crystal, space group, functional, result
Th2Pd2Sn, Cmmm, DFT (r2SCAN), unit cell volume 242.2 Å³; number of formula units Z 2
SrAl2Te4, I422, r²SCAN+rVV10, unit cell volume (Z = 2) 462.3 Å³; volume per atom 33.02 Å³
CrB-type ThRu, -, rev-vdW-DF2, unit cell volume 177.4 Å³; number of formula units Z 4; volume per atom 22.17 Å³
A15 Ta, -, hybrid DFT (HSE06), unit cell volume (8 atoms) 148.3 Å³
ordered InBr0.25Cl0.75, Cm, hybrid DFT (HSE06), unit cell volume 514.7 Å³; number of atoms in the cell 16; volume per atom 32.17 Å³
SrAuSi3, I4mm, PET-MAD-S 1.6 (machine-learned potential), unit cell volume (Z = 2) 194.4 Å³; volume per atom 19.44 Å³
LiGd2N2, P4/nmm, DFT (r2SCAN), unit cell volume (10 atoms) 163.6 Å³
LaHgSbS, R-3m, DFT (r2SCAN), unit cell volume (hexagonal axes) 700.4 Å³; number of formula units Z 6
Mg2RhSi, P63/mmc, DFT (PBEsol), unit cell volume 132.0 Å³; number of atoms in the cell 8
Ir4Sn3Pb5, P-43m, vdW-DF3-opt1, unit cell volume (12 atoms) 278.7 Å³
TaFeCoGe, F-43m, DFT (r2SCAN), unit cell volume (16 atoms) 206.1 Å³
GdAlF6, Fm-3m, DFT (r2SCAN), unit cell volume (Z = 4) 520.3 Å³
La5Sn3C, P6_3/mcm, r²SCAN+rVV10, unit cell volume (Z = 2) 542.2 Å³
In2AlGa3P6, P1, DFT (r2SCAN), unit cell volume (Z = 1) 263.9 Å³
ordered SrHf0.25Zr0.75O3, P4/m, DFT (PBEsol), unit cell volume 273.3 Å³; number of atoms in the cell 20
LuCr2Zn4, I4/mmm, DFT (r2SCAN), unit cell volume 221.3 Å³; number of formula units Z 2